Calculated properties

r2SCAN+rVV10 run on SnSbSe3 (space group P21/m) finished: plasma frequency = 2.55 eV, Fermi-surface rms average of v_F = 3.66 ×10⁵ m/s, ρλ = 30.3 ×10⁻¹⁶ Ω m², ω_p,min = 2.41 eV, maximum plasma frequency = 2.67 eV, ρ × λ (best axis) = 29.0 ×10⁻¹⁶ Ω m²
r2SCAN run on tetragonal Ca2MgPd4Ge3 (space group P-4m2) finished: plasma frequency = 4.72 eV, Fermi-surface rms average of v_F = 5.70 ×10⁵ m/s, ρλ = 13.1 ×10⁻¹⁶ Ω m², ω_p,min = 3.91 eV, maximum plasma frequency = 5.08 eV, ρ × λ (best axis) = 10.9 ×10⁻¹⁶ Ω m²
r2SCAN run on triclinic Cu2Au13 (space group P-1) finished: plasma frequency = 7.21 eV, Fermi-surface rms average of v_F = 11.1 ×10⁵ m/s, ρλ = 11.1 ×10⁻¹⁶ Ω m², ω_p,min = 6.41 eV, maximum plasma frequency = 7.66 eV, ρ × λ (best axis) = 10.1 ×10⁻¹⁶ Ω m²
r2SCAN run on orthorhombic Pd5PtIn6 (space group Cmmm) finished: plasma frequency = 7.02 eV, Fermi-surface rms average of v_F = 10.4 ×10⁵ m/s, ρλ = 10.6 ×10⁻¹⁶ Ω m², ω_p,min = 6.77 eV, maximum plasma frequency = 7.34 eV, ρ × λ (best axis) = 9.80 ×10⁻¹⁶ Ω m²
r2SCAN run on orthorhombic ZrMo2B4 (space group Immm) finished: plasma frequency = 5.52 eV, Fermi-surface rms average of v_F = 5.98 ×10⁵ m/s, ρλ = 10.3 ×10⁻¹⁶ Ω m², ω_p,min = 5.26 eV, maximum plasma frequency = 5.67 eV, ρ × λ (best axis) = 9.94 ×10⁻¹⁶ Ω m²
r2SCAN run on orthorhombic La3Ga11 (space group Immm) finished: plasma frequency = 4.07 eV, Fermi-surface rms average of v_F = 6.90 ×10⁵ m/s, ρλ = 22.1 ×10⁻¹⁶ Ω m², ω_p,min = 4.01 eV, maximum plasma frequency = 4.10 eV, ρ × λ (best axis) = 21.3 ×10⁻¹⁶ Ω m²
r2SCAN run on orthorhombic NiCu14Sn (space group Amm2) finished: plasma frequency = 5.78 eV, Fermi-surface rms average of v_F = 6.81 ×10⁵ m/s, ρλ = 10.8 ×10⁻¹⁶ Ω m², ω_p,min = 5.51 eV, maximum plasma frequency = 5.95 eV, ρ × λ (best axis) = 10.6 ×10⁻¹⁶ Ω m²
r2SCAN run on monoclinic Y2Zr3Sn4 (space group P2_1/c) finished: plasma frequency = 1.84 eV, Fermi-surface rms average of v_F = 2.26 ×10⁵ m/s, ρλ = 35.3 ×10⁻¹⁶ Ω m², ω_p,min = 1.64 eV, maximum plasma frequency = 2.06 eV, ρ × λ (best axis) = 29.9 ×10⁻¹⁶ Ω m²
r2SCAN run on rhombohedral Mg3Ga2 (space group R-3c) finished: plasma frequency = 6.71 eV, Fermi-surface rms average of v_F = 10.2 ×10⁵ m/s, ρλ = 11.8 ×10⁻¹⁶ Ω m², ω_p,min = 5.29 eV, maximum plasma frequency = 8.89 eV, ρ × λ (best axis) = 7.57 ×10⁻¹⁶ Ω m²
r2SCAN run on monoclinic Ca5YS6 (space group C2/m) finished: plasma frequency = 2.91 eV, Fermi-surface rms average of v_F = 6.08 ×10⁵ m/s, ρλ = 36.0 ×10⁻¹⁶ Ω m², ω_p,min = 2.80 eV, maximum plasma frequency = 3.07 eV, ρ × λ (best axis) = 32.6 ×10⁻¹⁶ Ω m²
r2SCAN+rVV10 run on cubic SeBr2 (space group Fd-3m) finished: plasma frequency = 0.61 eV, Fermi-surface rms average of v_F = 2.75 ×10⁵ m/s, ρλ = 544 ×10⁻¹⁶ Ω m²
r2SCAN run on La3MgZn8 (space group R3m) finished: plasma frequency = 3.21 eV, Fermi-surface rms average of v_F = 4.46 ×10⁵ m/s, ρλ = 22.9 ×10⁻¹⁶ Ω m², ω_p,min = 2.61 eV, maximum plasma frequency = 3.47 eV, ρ × λ (best axis) = 19.5 ×10⁻¹⁶ Ω m²
r2SCAN run on orthorhombic ZrTiAl (space group Cmcm) finished: plasma frequency = 2.38 eV, Fermi-surface rms average of v_F = 2.67 ×10⁵ m/s, ρλ = 25.4 ×10⁻¹⁶ Ω m², ω_p,min = 2.03 eV, maximum plasma frequency = 2.83 eV, ρ × λ (best axis) = 20.5 ×10⁻¹⁶ Ω m²
r2SCAN run on orthorhombic FeCoP (space group Pnma) finished: plasma frequency = 2.27 eV, Fermi-surface rms average of v_F = 2.94 ×10⁵ m/s, ρλ = 33.0 ×10⁻¹⁶ Ω m², ω_p,min = 2.17 eV, maximum plasma frequency = 2.33 eV, ρ × λ (best axis) = 25.1 ×10⁻¹⁶ Ω m²
r2SCAN run on La3PtO7 (space group Cmcm) finished: plasma frequency = 0.96 eV, Fermi-surface rms average of v_F = 1.14 ×10⁵ m/s, ρλ = 65.6 ×10⁻¹⁶ Ω m², ω_p,min = 0.73 eV, maximum plasma frequency = 1.14 eV, ρ × λ (best axis) = 48.8 ×10⁻¹⁶ Ω m²
r2SCAN run on orthorhombic LuCoGe2 (space group Cmcm) finished: plasma frequency = 4.80 eV, Fermi-surface rms average of v_F = 6.10 ×10⁵ m/s, ρλ = 13.4 ×10⁻¹⁶ Ω m², ω_p,min = 2.68 eV, maximum plasma frequency = 5.97 eV, ρ × λ (best axis) = 8.95 ×10⁻¹⁶ Ω m²
r2SCAN run on La4CNCl2 (space group P2/m) finished: plasma frequency = 2.96 eV, Fermi-surface rms average of v_F = 4.86 ×10⁵ m/s, ρλ = 29.6 ×10⁻¹⁶ Ω m², ω_p,min = 1.04 eV, maximum plasma frequency = 3.77 eV, ρ × λ (best axis) = 19.1 ×10⁻¹⁶ Ω m²
r2SCAN run on MoFeIr2 (space group I4/mmm) finished: plasma frequency = 5.96 eV, Fermi-surface rms average of v_F = 5.64 ×10⁵ m/s, ρλ = 8.37 ×10⁻¹⁶ Ω m², ω_p,min = 5.83 eV, maximum plasma frequency = 6.03 eV, ρ × λ (best axis) = 8.12 ×10⁻¹⁶ Ω m²
r2SCAN run on Pd4Cu3Sn (space group P4/mmm) finished: plasma frequency = 5.54 eV, Fermi-surface rms average of v_F = 7.87 ×10⁵ m/s, ρλ = 13.1 ×10⁻¹⁶ Ω m², ω_p,min = 5.38 eV, maximum plasma frequency = 5.62 eV, ρ × λ (best axis) = 12.4 ×10⁻¹⁶ Ω m²
r2SCAN run on tetragonal Pd7AuSe2 (space group I4/mmm) finished: plasma frequency = 4.11 eV, Fermi-surface rms average of v_F = 3.75 ×10⁵ m/s, ρλ = 13.1 ×10⁻¹⁶ Ω m², ω_p,min = 3.69 eV, maximum plasma frequency = 4.84 eV, ρ × λ (best axis) = 11.5 ×10⁻¹⁶ Ω m²
r2SCAN run on cubic La3Mg3Ir (space group Fd-3m) finished: plasma frequency = 1.92 eV, Fermi-surface rms average of v_F = 2.30 ×10⁵ m/s, ρλ = 32.8 ×10⁻¹⁶ Ω m²
r2SCAN run on trigonal Nb10Si6B (space group P-31m) finished: plasma frequency = 3.10 eV, Fermi-surface rms average of v_F = 3.78 ×10⁵ m/s, ρλ = 20.4 ×10⁻¹⁶ Ω m², ω_p,min = 2.98 eV, maximum plasma frequency = 3.15 eV, ρ × λ (best axis) = 19.7 ×10⁻¹⁶ Ω m²
r2SCAN run on Sc2RhPt (space group P4/mmm) finished: plasma frequency = 6.35 eV, Fermi-surface rms average of v_F = 7.50 ×10⁵ m/s, ρλ = 9.52 ×10⁻¹⁶ Ω m², ω_p,min = 5.62 eV, maximum plasma frequency = 6.68 eV, ρ × λ (best axis) = 8.59 ×10⁻¹⁶ Ω m²
r2SCAN run on monoclinic Co2Ni (space group C2/m) finished: plasma frequency = 6.63 eV, Fermi-surface rms average of v_F = 4.32 ×10⁵ m/s, ρλ = 7.24 ×10⁻¹⁶ Ω m², ω_p,min = 6.55 eV, maximum plasma frequency = 6.71 eV, ρ × λ (best axis) = 6.98 ×10⁻¹⁶ Ω m²
r2SCAN run on monoclinic Ag5Zn (space group Cm) finished: plasma frequency = 7.77 eV, Fermi-surface rms average of v_F = 12.3 ×10⁵ m/s, ρλ = 10.5 ×10⁻¹⁶ Ω m², ω_p,min = 7.56 eV, maximum plasma frequency = 8.06 eV, ρ × λ (best axis) = 10.3 ×10⁻¹⁶ Ω m²
r2SCAN run on Pd2Pt4In2B (space group I4/mmm) finished: plasma frequency = 3.98 eV, Fermi-surface rms average of v_F = 5.58 ×10⁵ m/s, ρλ = 18.4 ×10⁻¹⁶ Ω m², ω_p,min = 3.64 eV, maximum plasma frequency = 4.59 eV, ρ × λ (best axis) = 13.6 ×10⁻¹⁶ Ω m²
r2SCAN+rVV10 run on trigonal LaAuSb (space group P3m1) finished: plasma frequency = 3.31 eV, Fermi-surface rms average of v_F = 4.32 ×10⁵ m/s, ρλ = 20.7 ×10⁻¹⁶ Ω m², ω_p,min = 3.14 eV, maximum plasma frequency = 3.63 eV, ρ × λ (best axis) = 16.5 ×10⁻¹⁶ Ω m²
r2SCAN run on Ca5Zn2Sb (space group I4/mcm) finished: plasma frequency = 2.52 eV, Fermi-surface rms average of v_F = 3.23 ×10⁵ m/s, ρλ = 28.5 ×10⁻¹⁶ Ω m², ω_p,min = 1.72 eV, maximum plasma frequency = 2.83 eV, ρ × λ (best axis) = 24.2 ×10⁻¹⁶ Ω m²
r2SCAN run on orthorhombic Ti7P2S2 (space group Imm2) finished: plasma frequency = 2.26 eV, Fermi-surface rms average of v_F = 2.38 ×10⁵ m/s, ρλ = 24.1 ×10⁻¹⁶ Ω m², ω_p,min = 1.76 eV, maximum plasma frequency = 2.50 eV, ρ × λ (best axis) = 20.3 ×10⁻¹⁶ Ω m²
r2SCAN run on tetragonal MnPd12Au3 (space group P4/mmm) finished: plasma frequency = 5.24 eV, Fermi-surface rms average of v_F = 4.12 ×10⁵ m/s, ρλ = 9.60 ×10⁻¹⁶ Ω m², ω_p,min = 5.10 eV, maximum plasma frequency = 5.31 eV, ρ × λ (best axis) = 9.41 ×10⁻¹⁶ Ω m²
r2SCAN run on tetragonal Hf3Fe2Ru (space group P4/mmm) finished: plasma frequency = 3.40 eV, Fermi-surface rms average of v_F = 5.52 ×10⁵ m/s, ρλ = 24.2 ×10⁻¹⁶ Ω m², ω_p,min = 3.02 eV, maximum plasma frequency = 3.58 eV, ρ × λ (best axis) = 22.0 ×10⁻¹⁶ Ω m²
r2SCAN run on Hf3Fe2In3 (space group P-62m) finished: plasma frequency = 3.24 eV, Fermi-surface rms average of v_F = 4.53 ×10⁵ m/s, ρλ = 22.8 ×10⁻¹⁶ Ω m², ω_p,min = 2.35 eV, maximum plasma frequency = 4.51 eV, ρ × λ (best axis) = 12.2 ×10⁻¹⁶ Ω m²